Simulation summary

silver bismuth telluride (R-3m, #166) was studied in r2SCAN+rVV10 (remark: has imaginary modes), where its largest imaginary phonon frequency equals -30 cm^-1.
Within r2SCAN+rVV10, CaSn4Te5 (I4/mmm, #139) (remark: has imaginary modes) is found to have a largest imaginary phonon frequency of -24 cm^-1, a maximum phonon frequency of 197 cm^-1 and a maximum longitudinal phonon frequency at the Gamma point of 173 cm^-1.
BaCaMnS3 (Cmcm) was studied in r2SCAN+rVV10 (remark: has imaginary modes), where its largest imaginary phonon frequency equals -26 cm^-1, its maximum phonon frequency equals 345 cm^-1 and its maximum longitudinal phonon frequency at the Gamma point equals 345 cm^-1.
InV2O6 (C2, #5) was studied in r2SCAN+U (remark: has imaginary modes), where its largest imaginary phonon frequency equals -142 cm^-1, its maximum phonon frequency equals 781 cm^-1 and its maximum longitudinal phonon frequency at the Gamma point equals 754 cm^-1.
Within r2SCAN+U, SrV7O12 (C2/m, #12) (remark: has imaginary modes) is found to have a largest imaginary phonon frequency of -401 cm^-1.
Within r2SCAN, Sr2GaNbO6 (Fm-3m, #225) (remark: has imaginary modes) is found to have a largest imaginary phonon frequency of -95 cm^-1 and a maximum phonon frequency of 851 cm^-1.
CaCoF4 (I4_1/a, #88) was studied in r2SCAN+U (remark: has imaginary modes), where its largest imaginary phonon frequency equals -42 cm^-1, its maximum phonon frequency equals 515 cm^-1 and its maximum longitudinal phonon frequency at the Gamma point equals 515 cm^-1.
SRO (P6_3mc, #186) was studied in r2SCAN (remark: has imaginary modes), where its largest imaginary phonon frequency equals -157 cm^-1.
PbBiO(AsO4) (C2/m, #12) was studied in r2SCAN (remark: has imaginary modes), where its largest imaginary phonon frequency equals -54 cm^-1, its maximum phonon frequency equals 877 cm^-1 and its maximum longitudinal phonon frequency at the Gamma point equals 877 cm^-1.
Within r2SCAN+rVV10, gallium telluride (C2/m, #12) (remark: has imaginary modes) is found to have a largest imaginary phonon frequency of -13 cm^-1 and a maximum phonon frequency of 286 cm^-1.